First-principles data

- MgLa2TiO6 in R-3: SCAN cell volume V (hexagonal axes, 30 atoms) 362.4 Å³
- tetragonal Ir2CoTi3 in No. 123: r2SCAN cell volume V (6 atoms) 86.22 Å³
- trigonal LaLi3As2 in No. 164: PBEsol cell volume V 112.1 Å³, number of atoms in the cell 6
- monoclinic CrNiCs2Cl6 in No. 12: r2SCAN+U cell volume V 559.2 Å³, number of atoms in the cell 20, volume per atom 27.96 Å³